Calculated properties

Crystal	Symmetry	Functional	Result
LiPtF6	P-31c	r2SCAN	magnetic moment at the Pt site 0.36 μ_B; magnetic moment at the F site 0.08 μ_B
Ba8Au2Ga	Cm	r2SCAN	magnetic moment at the Ga site -0.09 μ_B
Mn2Co2NiRhAl2	P-4m2	r2SCAN	magnetic moment at the Mn site 3.33 μ_B; magnetic moment at the Ni site 0.59 μ_B; magnetic moment at the Rh site 0.19 μ_B; magnetic moment at the Al site -0.09 μ_B
CsReCl2F6	P21/c	r2SCAN	magnetic moment at the Re site 0.91 μ_B
TlFeSbF6	P1	r2SCAN+U	magnetic moment at the Fe site 3.37 μ_B
eta-phase Ti4Fe2O	-	r2SCAN	magnetic moment at the Fe site 2.00 μ_B
Eu2SBr2	R-3m	r2SCAN+rVV10	magnetic moment at the Eu site 6.84 μ_B; magnetic moment at the S site -0.06 μ_B; magnetic moment at the Br site -0.03 μ_B
MgCrF5	P212121	r2SCAN+U	magnetic moment at the Cr site 2.35 μ_B
Zr2Fe5B4	Fmmm	r2SCAN	magnetic moment at the Zr site -0.15 μ_B
Sr2AmTaO6	P21/c	r2SCAN	magnetic moment at the Am site 5.36 μ_B
Fe3Co3Ge2	Pmmm	r2SCAN	magnetic moment at the Ge site -0.05 μ_B
VCo2Rh	P4/mmm	r2SCAN	magnetic moment at the V site -1.22 μ_B; magnetic moment at the Co site 1.63 μ_B; magnetic moment at the Rh site 0.19 μ_B